## ordered Ga<sub>0.625</sub>Al<sub>0.375</sub>As (space group P1, triclinic), neutral V<sub>Ga</sub> (site 4 of 5), vs. pure elements, 32 atoms/cell
r²SCAN results
remark: doubtful
defect formation enthalpy ΔH<sub>f</sub>: 3.8 eV

## RhAg<sub>7</sub> (space group Fm-3m, cubic), neutral V<sub>Ag</sub> (next to 12 Ag), supercell size: 32 atoms, chemical potential limit: Ag-rich
PBEsol results
defect formation enthalpy ΔH<sub>f</sub>: 0.9 eV

## half-Heusler titanium nickel tin, neutral V<sub>Sn</sub>, in the tin-rich limit
r²SCAN results
defect formation enthalpy ΔH<sub>f</sub>: 5.1 eV

## ordered La<sub>3</sub>SnTe<sub>1.5</sub>S<sub>0.5</sub> (space group P-1, triclinic), neutral Sn<sub>Te</sub> (site 1 of 2), vs. pure elements, 36 atoms/cell
HSE06 results
remark: doubtful: it includes the strain energy of another functional's geometry
defect formation enthalpy ΔH<sub>f</sub>: 1.9 eV